{"compound": "Sr2CaTeO6", "space_group": "Fm-3m", "method": "r²SCAN", "highest zero-field quadrupole resonance frequency of the O nuclei [MHz]": 1.56}
{"compound": "Ba2PtInO6", "space_group": "Fm-3m", "method": "r²SCAN", "highest zero-field quadrupole resonance frequency of the O nuclei [MHz]": 2.65}
{"compound": "Cs2AgCeCl6", "space_group": "Fm-3m", "method": "r²SCAN+U", "highest zero-field quadrupole resonance frequency of the Cl nuclei [MHz]": 4.42}
{"compound": "Fr2KSbBr6", "space_group": "Fm-3m", "method": "r²SCAN+rVV10", "highest zero-field quadrupole resonance frequency of the Br nuclei [MHz]": 79.5}